Calculated properties

With GGA-PBE, we obtain for Ga₄Hf in C2/m (NM calculation) a mass density of 8.66 g cm⁻³, a cohesive energy Ec of 3.65 eV per atom and a DOS at the Fermi level of 0.32 per eV per atom.
With PET-OMat-S (machine-learned potential), we obtain for a neutral Al vacancy defect (site 6 of 6) in Al₆P₂AsSb₃ in Pmm2 (relative to the pure elements, supercell of 48 atoms) a formation energy E_f of 2.84 eV.
Calculations on Heusler SnFeNi₂ with GGA-PBE yield a heat of formation of -0.05 eV per atom.
With r²SCAN, we obtain for SrCaRu2O6 in Pmc21 a maximum local magnetic moment of 1.12 μ_B, a μ0M of 0.40 T, an absolute value of the spin polarization at EF of 100 % and a lowest energy among non-FM spin configurations, referenced to FM of 31 meV per magnetic atom.